First-principles data

C<sub>9</sub>H<sub>24</sub>Ga<sub>2</sub>N<sub>2</sub> (space group P2/c, monoclinic) was studied in r2SCAN+rVV10, where its occupation n_2p per N atom equals 3.2, its occupied N 2p band center relative to the valence band maximum equals -4.48 eV, its occupation n_1s per H atom equals 0.7, its occupied H 1s band center relative to the valence band maximum equals -5.14 eV, its occupation n_4s per Ga atom equals 0.9 and its occupied Ga 4s band center relative to the valence band maximum equals -4.87 eV.
Within r2SCAN+U, CeMoO<sub>4</sub>Cl (space group Pc, monoclinic) is found to have an occupation n_2p per O atom of 4.7, an occupied O 2p band center relative to the valence band maximum of -4.39 eV, an occupation n_3p per Cl atom of 5.5 and an occupied Cl 3p band center relative to the valence band maximum of -3.05 eV.
V<sub>12</sub>ZnSn<sub>3</sub> (space group Pmmm, orthorhombic) was studied in r2SCAN, where its occupation n_3d per V atom equals 4.0, its normalized first moment of the occupied V 3d projected density of states about E<sub>F</sub> equals -1.50 eV, its occupation n_3d per Zn atom equals 9.9, its normalized first moment of the occupied Zn 3d projected density of states about E<sub>F</sub> equals -7.04 eV, its occupation n_5s per Sn atom equals 1.3 and its normalized first moment of the occupied Sn 5s projected density of states about E<sub>F</sub> equals -8.64 eV.
Within r2SCAN, CaYIn<sub>6</sub> (space group P4/mmm, tetragonal) is found to have an occupation n_4d per Y atom of 2.3, a normalized first moment of the occupied Y 4d projected density of states about E<sub>F</sub> of -2.21 eV, an occupation n_5s per In atom of 1.2, a normalized first moment of the occupied In 5s projected density of states about E<sub>F</sub> of -5.34 eV, an occupation n_5p per In atom of 2.1 and a normalized first moment of the occupied In 5p projected density of states about E<sub>F</sub> of -2.95 eV.